First-principles data

## C₁₂H₁₈Cd₂Cl₄N₆Te₂ (P-1, triclinic)
DFT-LDA results
unit-cell volume: 524.6 Å³
number of atoms in the cell: 44
volume per atom: 11.92 Å³

## Pb₄MgSe₅ (I4, tetragonal)
r²SCAN+rVV10 results
volume of the conventional unit cell: 550.6 Å³
number of formula units Z: 2
volume per atom: 27.53 Å³

## Hf₂Pd₃Ag (P4mm, tetragonal)
r2SCAN meta-GGA results
unit-cell volume: 103.2 Å³
number of atoms in the cell: 6
volume per atom: 17.20 Å³

## NbAsO₅ (P4/nmm, tetragonal)
GGA-PBEsol results
unit-cell volume (Z = 2): 181.8 Å³
volume per atom: 12.99 Å³